Calculated properties

[DFT-PBEsol] V6AlSn in Pm-3: unit cell volume = 112.5 Å³, number of atoms in the cell = 8
[DFT-r2SCAN] ScCrB3 in Cmcm: unit-cell volume = 193.4 Å³, number of atoms in the cell = 20, volume per atom = 9.670 Å³
[DFT-PBE] magnesium metaphosphate in I-42m: cell volume = 727.6 Å³, number of formula units Z = 4, volume per atom = 20.21 Å³
[BLYP] LaO6Pb2Ta in R-3: unit cell volume (hexagonal axes) = 495.8 Å³, number of formula units Z = 3
[DFT-r2SCAN] B17Hf10Pt3 in P-3m1: unit-cell volume (60 atoms) = 666.0 Å³
[PET-OMat-S (machine-learned potential)] PtTa2 in I4/mcm: unit cell volume = 212.8 Å³, number of atoms in the cell = 12
[PET-MAD-S 1.6 (machine-learned potential)] GeLi4O10SiTi2 in P-4m2: cell volume = 186.9 Å³, number of formula units Z = 1, volume per atom = 10.38 Å³
[DFT-r2SCAN] Fe3Ir2 in C2/m: unit cell volume = 130.1 Å³, number of atoms in the cell = 10
[optB86b-vdW] Bi2BrCl in Cm: unit cell volume (16 atoms) = 532.3 Å³
[DFT-r2SCAN] Ba3Sn5 in Cmcm: cell volume = 1139 Å³, number of formula units Z = 4, volume per atom = 35.60 Å³
[DFT-PBEsol] Au4V in I4/m: cell volume V = 162.8 Å³, number of formula units Z = 2
[DFT-r2SCAN] MnO4Tc in P21/c: unit cell volume = 121.2 Å³, number of formula units Z = 2
[DFT-r2SCAN] Ba2NdSbO6 in R-3: volume of the conventional unit cell (hexagonal axes) = 474.9 Å³, number of formula units Z = 3
[DFT (LDA)] SiGe3S4 in Cm: unit cell volume (16 atoms) = 348.9 Å³
[r²SCAN+rVV10] La4OSb2 in I4/mmm: unit cell volume (14 atoms) = 402.8 Å³
[DFT (LDA)] Ga2SeTe in P4mm: unit-cell volume = 88.94 Å³, number of formula units Z = 1, volume per atom = 22.23 Å³